First-principles data

With DFT-r2SCAN, we obtain for SrTi2O4 in Cmcm a computed band gap of 0.00 eV.

Calculations on GeSbTe3 in P21/m with r²SCAN+rVV10 yield a nearest neighbours (Ge–Te) of 2.76 Å and a nearest neighbours (Sb–Te) of 2.99 Å.

Calculations on LaMg2Ga2 in I4/mmm with DFT-r2SCAN yield a colour CIELAB (L*) of 80, a colour CIELAB (a*) of -1, a colour CIELAB (b*) of 1 and a colour CIELAB (C*) of 2.

With r²SCAN+SOC, we obtain for Rb2IF7 in C2/c a valence spin splitting of 0.00 meV, a valence spin splitting coefficient α of 0.00 eV Å, a conduction spin splitting of 0.00 meV and a conduction spin splitting coefficient α of 0.00 eV Å.

Calculations on ordered Sc0.5Al0.5N in Pmc21 with DFT-r2SCAN yield a mean linear thermal expansion (1300 K) of 6.1 ppm/K.

With DFT-r2SCAN, we obtain for K7GaAs2 in C2/m a density of 1.53 g/cm³, a cohesive energy of 1.80 eV/atom and a states at Fermi level of 0.342 per eV per atom.

Calculations on I41/amd Sn(110) on P42/nmc HfO2(101) with r²SCAN+rVV10 with HSE06 band edges (remark: this method failed a lab check: a barrier's change between two metals on one substrate) yield an electron barrier of 2.34 eV and a hole barrier of 3.96 eV.

With r²SCAN+rVV10, we obtain for orthorhombic LiB3O5(100) grown on hexagonal AlN(11-20) a work of separation of 1.74 J/m², a shortest distance across of 1.47 Å and an interface dipole of 0.21 eV.